{"formula": "ZnGaSn", "sg": "Fmmm", "xc": "BEEF-vdW", "density of states within about 0.2 eV of the Fermi level [states/eV per atom]": 0.419}
{"formula": "Zn7Rh2", "sg": "P-31m", "xc": "r²SCAN+SOC", "density of states within about 0.2 eV of the Fermi level [states/eV per atom]": 0.569}